| crystal | symmetry | functional | unit cell volume [Å³] | number of atoms in the cell |
|---|---|---|---|---|
| RbAuPaTe3 | Cmcm | r2SCAN+rVV10 | 810.0 | 24 |